DFT results

Compound & Symmetry & Theory & Mean Bader basin volume (Mg) [Å³] & Mean Bader basin volume (Ni) [Å³] & Mean Bader basin volume (Cu) [Å³] & Mean Bader basin volume (In) [Å³] \\
\hline
MgNiCuIn & F-43m & r2SCAN meta-GGA & 5.5 & 17.8 & 16.9 & 19.5 \\